| Crystal | Space group | Case | Functional | Remark | Result |
|---|---|---|---|---|---|
| monoclinic GaV4O10 | C2/m | - | DFT-r2SCAN | - | shear modulus 22 GPa; Young's modulus 60 GPa |
| rhombohedral Ag2Si | R-3m | - | DFT-PBEsol | - | lowest optical phonon at the zone centre (negative if imaginary) 48.40 cm⁻¹ |
| orthorhombic WNiPt | Imm2 | - | DFT-r2SCAN | - | electrons per atom (filled shells, W 5d) 5.0; band centre from the Fermi level (filled shells, W 5d) -3.44 eV; electrons per atom (filled shells, Ni 3d) 8.8; band centre from the Fermi level (filled shells, Ni 3d) -2.06 eV; electrons per atom (filled shells, Pt 5d) 8.8; band centre from the Fermi level (filled shells, Pt 5d) -4.69 eV |
| perovskite sodium uranate(V) | - | - | DFT-HSE06 | - | electronic permittivity 4.15; refractive index 2.04; birefringence 0.014; reflectance below the gap 0.116; electronic polarisability 8.63 Å³ per formula unit |
| NaAg2AlF6 | Fm-3m | - | DFT-HSE06 | - | volume 12.8 Å³ per atom |
| AuAlTe2 | Ibam | Pm on Au's site | r2SCAN+rVV10 with HSE06 band edges | further charges may be stable | emission width at 300 K (hole capture at charge +1) 0.36 eV |
| orthorhombic Ag2SiTe2Se | Cmc21 | - | r2SCAN+rVV10 | - | bulk modulus 49 GPa |
| CaNb2O6(010) covered by Ti5Si3(10-10) | - | - | r2SCAN+rVV10 | this method failed a lab check: work of separation | work of separation 2.57 J/m² |